First-principles data

| crystal | symmetry | case | theory | remark | result | experimental value |
|---|---|---|---|---|---|---|
| GeSb₄S₇ | P2₁/m, no. 11 | - | r2SCAN+rVV10 | - | computed band gap 1.2 eV | - |
| MoGeSi | I4mm, no. 107 | - | r2SCAN | - | magnetic moment 0.0 μB per atom | - |
| Pb3S2I2 | C2/m | - | PBEsol | - | hole mass (harmonic mean over directions) 0.379 m_e | - |
| monoclinic cadmium metasilicate | - | - | optB88-vdW | - | formation energy -2.3 eV per atom | formation enthalpy = -1189 kJ/mol, or -2.465 eV/atom (monoclinic, 298 K) |
| ordered BeTe₀.₇₅Se₀.₂₅ | P-4m2, no. 115 | temperature: 300, grain: 20 | PBEsol | - | lattice thermal conductivity in its best direction at 300 K by the Boltzmann equation in PBEsol 49.50 W/(m K); mean lattice thermal conductivity with one isotope of each element at 300 K by the Boltzmann equation in PBEsol 65.70 W/(m K); share of the heat-carrying phonons' scattering that is by four-phonon collisions at 300 K by the Boltzmann equation in PBEsol 8.4 %; free path beyond which half of the heat is carried at 300 K by the Boltzmann equation in PBEsol 140.6 nm; lattice thermal conductivity along a at 300 K by the Boltzmann equation in PBEsol 49.50 W/(m K); lattice thermal conductivity along b at 300 K by the Boltzmann equation in PBEsol 49.50 W/(m K) | - |
| NaLiCdSnTe₄ | I-4, no. 82 | - | PBEsol | - | formation energy -0.5 eV per atom | - |
| Cu₂RuO₃ | P-1, no. 2 | - | r2SCAN | - | volume 11 Å³ per atom | - |
| Sc₄InSe₆ | Cmcm, no. 63 | - | r2SCAN with the coupling to phonons | - | Sommerfeld coefficient γ in r2SCAN 8.60 mJ/(mol K²) | - |
| BaHOBr | P6₃mc, no. 186 | - | SevenNet-l3i5 (machine-learned potential) | - | lowest optical phonon at the zone centre (negative if imaginary) 25.68 cm⁻¹ | - |
| R3m NiS(11-20) on Fm-3m MgO(100) | - | - | r2SCAN+rVV10 | - | shortest distance across 2.72 Å; interface dipole 0.63 eV | - |
| ordered Zr₀.₅Ti₀.₅Mn₂ | C2/m, no. 12 | - | r2SCAN | - | formation energy -0.1 eV per atom | - |
| Ba₄YPd₃O₁₂ | R-3m, no. 166 | - | r2SCAN | - | field gradient Vzz (Y) -0.27 ×10²¹ V/m²; field gradient's asymmetry (Y) 0.00 | - |
| diamond-cubic Ge | Fd-3m | Al on Ge's site next to Si on Ge's site | r2SCAN | - | binding energy (positive if they attract) (Al_Ge(-1) + Si_Ge(0) → Al_Ge–Si_Ge(-1)) -0.05 eV | - |
| pectolite (NaCa₂Si₃O₈(OH)) | - | silicon vacancy (VSi), 2i, frac. coords. 0.15 0.55 0.78, growth conditions minimizing the defect's E_form | r2SCAN with HSE06 band edges | - | formation energy with Fermi level at valence band top (charge +2) 2.36 eV; formation energy with Fermi level at valence band top (charge +1) 3.62 eV; formation energy with Fermi level at valence band top (charge 0) 5.46 eV; formation energy with Fermi level at valence band top (charge -1) 7.96 eV; formation energy with Fermi level at valence band top (charge -2) 11.00 eV; formation energy with Fermi level at valence band top (charge -3) 15.36 eV | - |
| NiAu₂Si | I4/mmm, no. 139 | - | MACE-MPA-0 (machine-learned potential) | - | lowest optical phonon at the zone centre (negative if imaginary) -116.2 cm⁻¹ | - |
| Cu2NpI6 | C2/m | - | r2SCAN+rVV10 | - | exfoliation energy 11.5 meV/Å²; exfoliation energy 64 meV/atom; exfoliation energy from a better stacking 13.3 meV/Å²; layer states at Fermi level 0.52 per eV per atom; layer work function 5.70 eV | - |
| Hf₄In₃ | P6/mmm, no. 191 | - | r2SCAN | - | nearest neighbours (Hf–Hf) 2.60 Å; nearest neighbours (In–In) 2.81 Å; nearest neighbours (Hf–In) 3.16 Å | - |
| ZrTaVO₆ | P4₂nm, no. 102 | absolute temperature 600 K | r2SCAN+U | - | cubic forces at classical thermal displacements percent of harmonic 21; four phonon percent of heat carrying phonons scattering 13; tunnelling percent of conductivity 24 | - |
| KNaSnS₃ | Cmcm, no. 63 | - | HSE06 | - | computed least direct gap 1.97 eV; computed band gap with spin-orbit coupling 1.92 eV; computed least direct gap with spin-orbit coupling 1.97 eV | - |
| CaRhAl11 | C2/m | - | r2SCAN | metallic, and in good metals electrons carry most of the heat | bulk over shear modulus 2.04; longitudinal sound speed 6.73 km/s; transverse sound speed 3.67 km/s; mean sound speed 4.09 km/s; Debye temperature 475 K; minimum lattice thermal conductivity 1.2 W/(m K) | - |
| Rb₂Pu₂TiS₆ | C2/m, no. 12 | - | r2SCAN+rVV10 | - | quadrupole coupling size (Ti) 5.75 MHz; highest NQR line (Ti) 1.17 MHz | - |
| non-crystalline Si₃₆.₃₆N₁₈.₁₈O₄₅.₄₅ | - | molybdenum substitutional on silicon (MoSi), avg. over sites | HSE06 | this method missed its lab check in oxides; a learned potential made the glass; HSE06 spreads holes too much in silica | vertical level above valence band (charge 0 to -1) 5.00 eV; vertical level below conduction band (charge 0 to -1) 0.45 eV; vertical level above valence band (charge -1 to 0) 2.32 eV; vertical level below conduction band (charge -1 to 0) 3.14 eV | - |
| MnF₂Cl₂ | P2/c, no. 13 | at a pressure of 4.5 GPa | r2SCAN+rVV10 | without LO-TO splitting | highest zone-center phonon 591 cm⁻¹ | - |
| TiNiIrPt | Pmmm, no. 47 | - | r2SCAN | - | nearest neighbours (Ni–Pt) 2.64 Å; nearest neighbours (Ti–Ir) 2.64 Å | - |
| inverse spinel NiFe2O4 | Imma | - | HSE06+D3 | D3 may have made this false | formation energy -1.7 eV per atom | NiFe2O4 (Fd-3m): formation enthalpy = -1081.1 kJ/mol |
| CaSnSb | P4/nmm, no. 129 | - | r2SCAN+rVV10 | - | shear modulus 21.0 GPa; Young's modulus 53.3 GPa; Poisson ratio 0.27; density 5.06 g/cm³; hydrostatic bulk modulus 38.0 GPa; universal anisotropy index 2.3 | - |
| La₃Pd₄Ga₄ | Immm, no. 71 | - | HSE06 | - | computed band gap 0.0 eV | - |
| Sr₈CaP₆ | R-3, no. 148 | hole carriers | r2SCAN + spin-orbit coupling | The undoped crystal's own electrons and holes change the coefficient by 10 μV/K or more up to 10¹⁸ per cm³ at 900 K, and the second set's often at heavier doping and lower temperature too. Those values hang on the gap, and on giving electrons and holes the same relaxation time. r2SCAN usually makes a gap too narrow. HSE06 gives these bands a gap of 1.23 eV | Seebeck coefficient at 600 K (doping 1e+18 per cm³) 551 μV/K; Seebeck coefficient at 600 K (doping 1e+19 per cm³) 355 μV/K; Seebeck coefficient at 600 K (doping 1e+20 per cm³) 172 μV/K; Seebeck coefficient at 600 K (doping 1e+21 per cm³) 46 μV/K | - |
| Ta₂Mo₃S₅Se₅ | Cm, no. 8 | - | SG4 | doubtful: it includes the strain energy of another functional's geometry | formation energy -0.9 eV per atom | - |
| Hf4V2Ge5 | Ibam | - | PBEsol | - | density of states within about 0.4 eV of the Fermi level 0.520 states/eV per atom | - |
| FeCo₂Ga₄ | Cmmm, no. 65 | - | r2SCAN | - | volume 13 Å³ per atom | - |
| P6/mmm TaB2(10-12) on Fdd2 Sr3As4(010) | - | - | r2SCAN+rVV10 with HSE06 band edges | this method failed a lab check: a barrier's change between two metals on one substrate | electron barrier 0.447 eV; hole barrier 0.683 eV | - |